First-principles data

rutile-type ZrO2 by DFT-r2SCAN → unit cell volume 77.16 Å³, number of atoms in the cell 6
tetragonal NbRh2Fe (space group P4/mmm) by DFT-PBEsol → unit cell volume 56.96 Å³, number of atoms in the cell 4
B2 TiCo (space group Pm-3m) by DFT-r2SCAN → volume of the unit cell 26.65 Å³, number of formula units Z 1
ThC (space group C2/m) by DFT-r2SCAN → unit-cell volume (Z = 12) 452.2 Å³
orthorhombic Zr4GeO10 (space group Immm) by rigid-ion Morse (force field) → unit cell volume (30 atoms) 319.5 Å³
tetragonal MnFe2Ni3 (space group P4/mmm) by DFT-PBEsol → unit-cell volume (6 atoms) 64.34 Å³
Ge5Si4C (space group Imm2) by DFT-PBEsol → volume of the conventional unit cell 378.5 Å³, number of formula units Z 2
triclinic Au4ZrO4 (space group P1) by DFT-r2SCAN → unit-cell volume (72 atoms) 1038 Å³
GeSb2Te4 (space group I-4m2) by PET-MAD-S 1.6 (machine-learned potential) → cell volume 445.2 Å³, number of atoms in the cell 14
tetragonal CuMo8 (space group I4/mmm) by SG4 → cell volume V 270.7 Å³, number of formula units Z 2
rhombohedral Sb2Ga2Se3Te3 (space group R3m) by rev-vdW-DF2 → unit-cell volume (hexagonal axes) 812.5 Å³, number of formula units Z 3
rhombohedral TiCrC (space group R3m) by MACE-MPA-0 (machine-learned potential) → volume of the unit cell (hexagonal axes, Z = 3) 98.66 Å³, volume per atom 10.96 Å³
trigonal ZrPt2SSe5 (space group P3m1) by DFT (LDA) → cell volume 183.4 Å³, number of atoms in the cell 9
TiRu4SiGe2 (space group Pmmm) by DFT-r2SCAN → unit cell volume 107.7 Å³, number of atoms in the cell 8
orthorhombic Sc5BiTe4 (space group Immm) by SevenNet-l3i5 (machine-learned potential) → volume of the unit cell 515.8 Å³, number of atoms in the cell 20, volume per atom 25.79 Å³
monoclinic Cs3RbAuI2Cl (space group Pm) by r²SCAN+D4 → conventional cell volume (Z = 1) 393.6 Å³